First-principles data

Calculations on tetragonal Ag2AuF6 (silver gold fluoride) (space group No. 84) with r2SCAN yield a density of 5.72 g/cm³ and a cohesive energy of 2.79 eV/atom.
Calculations on positive charge carriers (holes) in monoclinic silicon diphosphate (space group No. 14) with r²SCAN + SOC yield a Seebeck coefficient at 900 K (doping 1e+18 per cm³) of 776 μV/K, a Seebeck coefficient at 900 K (doping 1e+19 per cm³) of 578 μV/K, a Seebeck coefficient at 900 K (doping 1e+20 per cm³) of 380 μV/K and a Seebeck coefficient at 900 K (doping 1e+21 per cm³) of 188 μV/K.